DFT results

crystal & symmetry & method & remark & result \\
\hline
PaRuV₂O₈ & Cmmm & r²SCAN+U shifted to the HSE06 gap & - & long-wavelength index of refraction 2.87; electronic contribution to the dielectric constant 8.26; n at 589 nm 4.11; double refraction at long wavelengths 0.519; Δn(589 nm) 2.353; optical absorption edge at 1 μm⁻¹ (direct transitions only) 1.61 eV \\
VCo₄H₅ & I4/m & DFT (PBEsol) & - & V/N 6.2 Å^3/atom \\
Tl₂Tm₂PaSe₆ & C2/m & r²SCAN+rVV10 shifted to the HSE06 gap & 4f levels left out & calculated absorption onset relative to the band gap 0.06 eV; optical absorption edge at 10 μm⁻¹ (direct transitions only) 4.29 eV; absorption coefficient at 589 nm from direct transitions 0.00 per μm; theoretical maximum power conversion efficiency of a 0.5 μm thick solar cell from direct absorption 12.9 % \\
PdGeSb & P2₁/c & r2SCAN meta-GGA & - & elastic tensor component C46 1.4 GPa \\